{"compound": "AuCoS2", "space_group": "P63/mmc", "system": "at 300 K", "method": "r2SCAN", "grain-interior phonon thermal conductivity parallel to a at 100 nm grain size [W/mK]": 19, "lattice contribution to the thermal conductivity along b within one grain of size 100 nm [W/mK]": 19, "intragrain lattice thermal conductivity along c for a grain size of 100 nm [W/mK]": 11}
{"compound": "crystalline HfVN2 on an a-HfO2 substrate, with 7 O/nm² at the interface", "method": "r2SCAN", "remark": "a learned potential made the glass", "vacuum WF of the gate electrode with the dielectric removed [eV]": 5.332}
{"compound": "diamond (C)", "system": "substitutional aluminum atom", "method": "r2SCAN with HSE06 band edges", "E_ZPL (electron capture, initial charge 0) [eV]": 4.07, "mean energy of the phonons coupled to electron capture by a center of charge 0 [meV]": 147}
{"compound": "Ga2ZnO2", "space_group": "P21/m", "method": "r2SCAN", "formation energy [eV/atom]": -1.32}
{"compound": "Al2RuCo", "space_group": "P4/mmm", "method": "r2SCAN", "product of resistivity and electron mean free path along the least favourable axis [×10⁻¹⁶ Ω m²]": 14.7}
{"compound": "clinopyroxene MnCaSi2O6", "lab value": "refractive index 1.719 (johannsenite, at 589 nm, middle principal value)", "method": "r2SCAN+U shifted to the HSE06 gap", "refractive index (589 nm, 36° from c)": 1.70, "index of refraction for b-polarized light (589 nm)": 1.72, "principal refractive index at 589 nm (51° from a)": 1.74}
{"compound": "BaLa2O4", "space_group": "Fd-3m", "system": "Ba vacancy", "method": "HSE06", "transition level ε(2+/1+) measured from the VBM [eV]": 0.33, "transition level ε(2+/1+) measured down from the CBM [eV]": 4.50, "transition level ε(1+/0) measured from the VBM [eV]": 1.16, "transition level ε(1+/0) measured down from the CBM [eV]": 3.68, "transition level ε(0/2-) measured from the VBM [eV]": 1.35, "transition level ε(0/2-) measured down from the CBM [eV]": 3.49}
{"compound": "Ni4Al6O15(BO3)", "space_group": "Pm", "method": "r2SCAN", "mass per unit volume [g/cm³]": 4.28, "energy relative to competing phases [meV per atom]": 101, "crystal binding energy relative to isolated atoms [eV/atom]": 5.57}